| formula | symmetry | case | functional | result |
|---|---|---|---|---|
| La₄CoSnBi | Cmcm | - | r2SCAN | electron occupation of the 5d subshell per lanthanum atom 2.1; normalized first moment of the occupied La 5d projected density of states about EF -1.95 eV; electron occupation of the 4f subshell per lanthanum atom 0.2; normalized first moment of the occupied La 4f projected density of states about EF -1.44 eV; electron occupation of the 3d subshell per cobalt atom 7.9; normalized first moment of the occupied Co 3d projected density of states about EF -2.13 eV |
| UP₂S₇ | Fddd | evaluated at temperature T = 300 K | r²SCAN+rVV10 | median free path ℓ of the phonons that carry heat 61 nm; median velocity of the phonons responsible for heat conduction 1.9 km/s; median phonon scattering time for heat-carrying modes 29 ps |